Nd₂Mo₄O₁₅ (#2) was studied in HSE06 (remark: 4f moments left out), where its net magnetic moment equals 0.00 μB per formula unit.
Within PBE, CaAlF5 (Cm) is found to have a net magnetic moment of 0.00 μB per formula unit.
K2LiMnF6 (C2/m) was studied in r2SCAN+U (remark: the magnetic order is undecided), where its net magnetic moment equals 4.0 μB per formula unit.
CuBeGaSe₃ (#20) was studied in HSE06+D3, where its net magnetic moment equals 0.00 μB per formula unit.
FeCoNi₂ (#12) was studied in LDA (remark: another spin order may be lower), where its net magnetic moment equals 4.99 μB per formula unit.
Y₂AgTe (#166) was studied in HSE06, where its net magnetic moment equals 0.00 μB per formula unit.
Co₅Al₄Ge (#123) was studied in BEEF-vdW (remark: other calculations of this phase find no net moment), where its net magnetic moment equals 1.42 μB per formula unit.
Ba2UCrO6 (Fm-3m) was studied in mTASK (remark: other calculations of this phase find no net moment), where its net magnetic moment equals 4.0 μB per formula unit.
Within r2SCAN, ScMo₂O₆ (#14) is found to have a net magnetic moment of 0.56 μB per formula unit.
MoP (#187) was studied in PBE, where its net magnetic moment equals 0.00 μB per formula unit.
Within r2SCAN, LaMgCuAg (#216) is found to have a net magnetic moment of 0.00 μB per formula unit.
Within PBEsol, KBaGa (#164) is found to have a net magnetic moment of 0.00 μB per formula unit.